Within r2SCAN+rVV10, K₄HfTe₃Cl₂ [C2/m] is found to have a unit cell volume of 3935 Å³, a number of atoms in the cell of 120 and a volume per atom of 32.79 Å³. Within PBE, cubic trivanadium silicide is found to have a cell volume of 104.7 Å³, a number of atoms in the cell of 8 and a volume per atom of 13.09 Å³. ordered ZnSiSb₀.₅As₁.₅ [C2] was studied in r2SCAN+rVV10, where its unit-cell volume equals 361.9 Å³ and its number of atoms in the cell equals 16. Within PET-MAD-S 1.6 (machine-learned potential), M'-YTaO4 [P2/c] is found to have a cell volume V of 147.1 Å³ and a number of formula units Z of 2. Cu₂TiN₂ [P-3m1] was studied in LDA, where its volume of the conventional unit cell (5 atoms) equals 48.11 Å³. Within PET-MAD-S 1.6 (machine-learned potential), YSc₂In₃N₆ [C2/m] is found to have a cell volume (24 atoms) of 299.5 Å³ and a volume per atom of 12.48 Å³. Pb₂SeS₃ [Fmm2] was studied in r2SCAN, where its unit cell volume equals 592.8 Å³, its number of formula units Z equals 4 and its volume per atom equals 24.70 Å³. Within PET-OMat-S+D3(BJ) (machine-learned potential), cubic cadmium difluoride is found to have a unit cell volume of 162.2 Å³ and a number of atoms in the cell of 12. PtZn₂Ga [P6₃/mmc] was studied in r2SCAN, where its unit cell volume equals 125.0 Å³ and its number of formula units Z equals 2. Ni₂Sn [Fd-3m] was studied in HSE12s, where its volume of the conventional unit cell equals 326.4 Å³ and its number of atoms in the cell equals 24. Within HSE06, NaLiCoS2 [P3m1] is found to have a unit-cell volume of 90.95 Å³ and a number of formula units Z of 1. KInBiH [P3m1] was studied in PBEsol, where its conventional cell volume equals 112.9 Å³, its number of atoms in the cell equals 4 and its volume per atom equals 28.22 Å³.